Calculated properties

FLiBe (Li2BeF4) [Fd-3m] / r2SCAN+rVV10, quasi-harmonic to first order, at constant pressure, with the electrons' part, if any / CP (r²SCAN, T = 300 K): 134.4 J/(mol K); vs experimental value: Li2BeF4 (R-3): heat capacity = 32.263 cal/(mol K) (298 K)